{"compound": "KCuHg2Cl8 (potassium copper mercury chloride)", "space_group": "P-1", "method": "r2SCAN+rVV10", "ΔE_f [eV atom⁻¹]": -0.98}
{"compound": "BiPdSbO6", "space_group": "P-31c", "system": "electrons", "method": "HSE06 with spin–orbit coupling", "maximum PF/τ at 300 K [×10¹⁰ W/(m K² s)]": 28, "maximum PF/τ at 600 K [×10¹⁰ W/(m K² s)]": 40, "maximum PF/τ at 900 K [×10¹⁰ W/(m K² s)]": 45}